Simulation summary

Formula, Symmetry, Functional, Vibrational entropy S_vib at T = 50 K [J/(mol K)], Vibrational entropy S_vib at T = 100 K [J/(mol K)], Vibrational entropy S_vib at T = 200 K [J/(mol K)], Vibrational entropy S_vib at T = 298 K [J/(mol K)], Vibrational entropy S_vib at T = 600 K [J/(mol K)], Vibrational entropy S_vib at T = 1000 K [J/(mol K)]
La4N2Se2S, #12, DFT-r2SCAN, 38.7, 113.4, 225.9, 304.2, 452.7, 565.2